Computed values

With r2SCAN+U, we obtain for Ra4MnTiO8 (space group Cmmm) a volume of the unit cell (Z = 2) of 448.3 Å³. With r²SCAN, we obtain for barium titanium trisulfide (space group Cmc21) a volume of the unit cell (20 atoms) of 468.0 Å³. With r²SCAN, we obtain for Cs2Rb2RuO4 (space group C2/m) a volume of the unit cell of 409.3 Å³, a number of atoms in the cell of 18 and a volume per atom of 22.74 Å³. Calculations on Ba2LaBiO6 (space group C2/m) with GGA-PBEsol yield a volume of the unit cell (Z = 2) of 335.0 Å³.